Formula & Space group & Method & Remark & Thermopower S (undoped, a direction, 900 K) [μV/K] & Intrinsic Seebeck coefficient along the c axis at 900 K [μV/K] \\
\hline
Cu$_2$ScGaO$_4$ (copper scandium gallium oxide) & P-3m1 & r²SCAN with spin–orbit coupling & The undoped crystal's own electrons and holes change the coefficient by 10 μV/K or more up to 10¹⁸ per cm³ at 900 K, and the second set's often at heavier doping and lower temperature too. Those values hang on the gap, and on giving electrons and holes the same relaxation time. r2SCAN usually makes a gap too narrow. HSE06 gives these bands a gap of 2.50 eV & -382 & -670 \\